Computed values

We ran WC on WC-type ruthenium monoboride ((10$\bar{1}$0)-plane biaxial strain: -1%) and found that its mean density of states in a window of roughly ±0.2 eV centred on E$_{F}$ is 0.287 states/eV per atom and its Fermi-surface average of v$_{F}$ is 6.484 10⁵ m/s. When trigonal beryllium monosulfide [P$\bar{3}$m1] ((0001)-plane biaxial strain: -3%) is calculated with PBEsol+D3(BJ), the computed E$_{g}$ (direct) is 4.736 eV. When monoclinic Ba$_{7}$In$_{2}$Se$_{6}$F$_{8}$ [C2/m] is calculated with r2SCAN shifted to the HSE06 gap, the computed absorption edge offset above E$_{g}$ is 0.05 eV, the threshold energy for direct absorption of 10 per micrometer is 3.82 eV, the direct absorption coefficient at 589 nm is 0.00 per μm and the maximum theoretical PV efficiency for a 0.5-micrometer-thick absorber (direct absorption only) is 16.7 %. When hexagonal Y$_{3}$Zr$_{3}$NiTe$_{2}$ [P$\bar{6}$2m] is calculated with r2SCAN, the E$_{f}$ is -0.76 eV per atom.